## Li₆CrH₈ (space group Fm3̄m)
r²SCAN results
ρ: 1.27 g/cm³
decomposition energy (negative if stable): 41 meV/atom
E_coh: 2.47 eV/atom
electronic density of states at the Fermi level N(EF): 0.10 per eV per atom

## H₂InI₅ (space group P1)
r2SCAN+D3(BJ) results
ρ: 4.297 g/cm³
average distance from each atom to its closest neighbor: 2.119 Å
cell length a: 5.922 Å
unit-cell parameter b: 7.495 Å
c-axis lattice parameter: 7.613 Å
average first-shell bond length around the I site: 2.253 Å